{"formula": "SnIrTe", "sg": "P2_1/c, #14", "xc": "DFT-PBEsol", "remark": "doubtful", "CBM effective mass [m₀]": 0.42}
{"formula": "AgPb2Br5", "sg": "C2/c", "xc": "r2SCAN+rVV10", "CBM effective mass [m₀]": 0.88}
{"formula": "Tl3TaSe2S2", "sg": "Fmm2", "xc": "r2SCAN+rVV10", "CBM effective mass [m₀]": 0.88}
{"formula": "ordered In0.75Ga0.25Te", "case": "freestanding sheet", "xc": "DFT-r2SCAN", "CBM effective mass [m₀]": 0.20}